First-principles data

Ni5Zn2GeB2 in P4/mbm, No. 127 by r2SCAN => E_hull 64 meV per atom, cohesive energy per atom 4.46 eV per atom, density of states at the Fermi energy 0.44 per eV per atom, bare electronic specific heat coefficient γ 10.3 mJ/(mol K²), calculated density 8.24 g/cm³
intermetallic Sc2Co3Cu4 in Fmmm, No. 69 by r2SCAN => E_hull 0.0 meV per atom, cohesive energy per atom 4.43 eV per atom, density of states at the Fermi energy 0.47 per eV per atom, bare electronic specific heat coefficient γ 9.90 mJ/(mol K²), calculated density 7.24 g/cm³
intermetallic La3Co2Zn2 in C2/m, No. 12 by r2SCAN => E_hull 45 meV per atom, cohesive energy per atom 3.62 eV per atom, density of states at the Fermi energy 0.64 per eV per atom, bare electronic specific heat coefficient γ 10.57 mJ/(mol K²), calculated density 6.56 g/cm³
intermetallic Nb5Bi4 in I4/m, No. 87 by r2SCAN => E_hull 20 meV per atom, cohesive energy per atom 4.63 eV per atom, density of states at the Fermi energy 0.49 per eV per atom, bare electronic specific heat coefficient γ 10.35 mJ/(mol K²), calculated density 10.46 g/cm³, spin-orbit-corrected formation energy per atom -0.005 eV per atom
intermetallic ScMgAg in Pnma, No. 62 by r2SCAN => E_hull 24 meV per atom, cohesive energy per atom 3.04 eV per atom, density of states at the Fermi energy 0.79 per eV per atom, bare electronic specific heat coefficient γ 5.55 mJ/(mol K²), calculated density 4.73 g/cm³